DFT results

crystal; symmetry; method; result
RhSi3P2; P1; DFT (r2SCAN); "elastic stiffness C45 -12.6 GPa; elastic stiffness C46 -19.0 GPa; elastic stiffness C56 1.1 GPa"
Sr₂AgZn₄Ga₃; P4̄m2; DFT (r2SCAN); "elastic stiffness C11 108 GPa; elastic stiffness C12 17.1 GPa; elastic stiffness C13 49.8 GPa; elastic stiffness C33 89.1 GPa; elastic stiffness C44 30.8 GPa; elastic stiffness C66 21.5 GPa"
Ni(O₂)₂F₂; Pca2₁; r2SCAN+rVV10 and HSE06; "elastic stiffness C11 23.6 GPa; elastic stiffness C12 7.3 GPa; elastic stiffness C13 15.0 GPa; elastic stiffness C22 19.2 GPa; elastic stiffness C23 7.5 GPa; elastic stiffness C33 52.9 GPa"
Ni₅AlSi; P4/mmm; DFT (r2SCAN); "elastic stiffness C11 270 GPa; elastic stiffness C12 146 GPa; elastic stiffness C13 170 GPa; elastic stiffness C33 251 GPa; elastic stiffness C44 120 GPa; elastic stiffness C66 107 GPa"
CaMnCoAs₂; Cm; DFT (r2SCAN); elastic stiffness C46 -2.4 GPa
Sr₂YCu₂NbO₈; P4/mmm; DFT (r2SCAN); "elastic stiffness C11 362 GPa; elastic stiffness C12 116 GPa; elastic stiffness C13 72.3 GPa; elastic stiffness C33 188 GPa; elastic stiffness C44 51.2 GPa; elastic stiffness C66 102 GPa"
Co₂Pd₆Cu; Fmmm; DFT (r2SCAN); "elastic stiffness C44 89.9 GPa; elastic stiffness C55 94.9 GPa; elastic stiffness C66 86.7 GPa"
Mo₂Ir₅Pt; Amm2; DFT (r2SCAN); "elastic stiffness C44 187 GPa; elastic stiffness C55 138 GPa; elastic stiffness C66 148 GPa"
YHf₂Pd₉; P4/mmm; DFT (r2SCAN); "elastic stiffness C11 262 GPa; elastic stiffness C12 129 GPa; elastic stiffness C13 128 GPa; elastic stiffness C33 257 GPa; elastic stiffness C44 96.9 GPa; elastic stiffness C66 102 GPa"
La₂Au₃Ga₄Al; P4̄m2; DFT (r2SCAN); "elastic stiffness C11 159 GPa; elastic stiffness C12 47.4 GPa; elastic stiffness C13 83.5 GPa; elastic stiffness C33 139 GPa; elastic stiffness C66 33.4 GPa"
Ti₄V; P1̄; DFT (r2SCAN); "elastic stiffness C11 168 GPa; elastic stiffness C12 104 GPa; elastic stiffness C13 80.5 GPa; elastic stiffness C22 154 GPa; elastic stiffness C23 72.4 GPa; elastic stiffness C33 168 GPa"
AgAsS; Pnma; DFT (r2SCAN); "elastic stiffness C44 20.3 GPa; elastic stiffness C55 21.4 GPa; elastic stiffness C66 4.2 GPa"
Ta₂NbRh₃; P4/mmm; DFT (r2SCAN); "elastic stiffness C11 397 GPa; elastic stiffness C12 149 GPa; elastic stiffness C13 186 GPa; elastic stiffness C33 410 GPa; elastic stiffness C44 112 GPa; elastic stiffness C66 31.5 GPa"
K₂Ag₄Se₃; C2/m; DFT (r2SCAN); "elastic stiffness C44 12.3 GPa; elastic stiffness C55 12.4 GPa; elastic stiffness C66 9.7 GPa; elastic stiffness C15 -0.7 GPa; elastic stiffness C25 1.1 GPa; elastic stiffness C35 -0.8 GPa"
VSbF₁₀; P1̄; r2SCAN+rVV10; "elastic stiffness C24 0.5 GPa; elastic stiffness C25 0.3 GPa; elastic stiffness C26 1.5 GPa; elastic stiffness C34 2.8 GPa; elastic stiffness C35 -0.3 GPa; elastic stiffness C36 -0.4 GPa"
Ag₂V₂O₇; C2/m; DFT (r2SCAN); elastic stiffness C46 20.0 GPa
SrLaSeS; R3m; r2SCAN+rVV10; "elastic stiffness C11 112 GPa; elastic stiffness C12 32.5 GPa; elastic stiffness C13 48.6 GPa; elastic stiffness C33 96.7 GPa; elastic stiffness C44 54.5 GPa; elastic stiffness C14 22.1 GPa"
Ba₂ZnIn₃; Cm; DFT (r2SCAN); "elastic stiffness C44 27.6 GPa; elastic stiffness C55 15.6 GPa; elastic stiffness C66 27.3 GPa; elastic stiffness C15 -5.1 GPa; elastic stiffness C25 3.1 GPa; elastic stiffness C35 -7.7 GPa"
FeSiO₃; C2/c; r2SCAN+U; "elastic stiffness C11 173 GPa; elastic stiffness C12 70.4 GPa; elastic stiffness C13 60.0 GPa; elastic stiffness C22 146 GPa; elastic stiffness C23 79.5 GPa; elastic stiffness C33 270 GPa"
C₆H₁₆F₂N₄O₂; P1; r2SCAN+rVV10; "elastic stiffness C45 -3.8 GPa; elastic stiffness C46 0.7 GPa; elastic stiffness C56 -0.3 GPa"
La₂GeS₅; P2₁/c; r2SCAN+rVV10; "elastic stiffness C11 89.0 GPa; elastic stiffness C12 49.4 GPa; elastic stiffness C13 37.5 GPa; elastic stiffness C22 96.9 GPa; elastic stiffness C23 43.2 GPa; elastic stiffness C33 98.2 GPa"
Hf₂Ni₇; C2/m; DFT (r2SCAN); "elastic stiffness C44 87.0 GPa; elastic stiffness C55 65.8 GPa; elastic stiffness C66 87.1 GPa; elastic stiffness C15 -18.8 GPa; elastic stiffness C25 29.5 GPa; elastic stiffness C35 -4.4 GPa"
BaAs₂; Pc; r2SCAN+rVV10; elastic stiffness C46 2.7 GPa
C₁₀H₁₈N₈NiO₂; P1̄; r2SCAN+rVV10; "elastic stiffness C11 31.2 GPa; elastic stiffness C12 13.7 GPa; elastic stiffness C13 12.6 GPa; elastic stiffness C22 42.0 GPa; elastic stiffness C23 6.5 GPa; elastic stiffness C33 14.7 GPa"
Mg₃BiSb; P3m1; r2SCAN+rVV10; "elastic stiffness C11 77.5 GPa; elastic stiffness C12 38.8 GPa; elastic stiffness C13 21.7 GPa; elastic stiffness C33 84.1 GPa; elastic stiffness C44 16.6 GPa; elastic stiffness C14 -6.3 GPa"
MgIr₆Si₄; P6̄m2; DFT (r2SCAN); "elastic stiffness C11 393 GPa; elastic stiffness C12 190 GPa; elastic stiffness C13 192 GPa; elastic stiffness C33 359 GPa; elastic stiffness C44 102 GPa"
YRhPdAu; Pmmm; DFT (r2SCAN); "elastic stiffness C44 79.3 GPa; elastic stiffness C55 78.0 GPa; elastic stiffness C66 74.7 GPa"
Fe₄Zn₅; I4/mmm; DFT (r2SCAN); "elastic stiffness C11 176 GPa; elastic stiffness C12 86.6 GPa; elastic stiffness C13 116 GPa; elastic stiffness C33 144 GPa; elastic stiffness C44 83.5 GPa; elastic stiffness C66 79.0 GPa"
C₃H₁₈N₃Na₃O₉S₃; R3̄; r2SCAN+rVV10; elastic stiffness C15 0.2 GPa
Ag2NiRhO4; P2/m; r2SCAN+U; elastic stiffness C46 -1.7 GPa
NiCr(PO₄)₂; P2₁/m; r2SCAN+U; "elastic stiffness C11 143 GPa; elastic stiffness C12 4.7 GPa; elastic stiffness C13 35.5 GPa; elastic stiffness C22 144 GPa; elastic stiffness C23 1.9 GPa; elastic stiffness C33 149 GPa"
YNiAl; Pnma; DFT (r2SCAN); "elastic stiffness C11 141 GPa; elastic stiffness C12 66.2 GPa; elastic stiffness C13 79.8 GPa; elastic stiffness C22 161 GPa; elastic stiffness C23 82.2 GPa; elastic stiffness C33 136 GPa"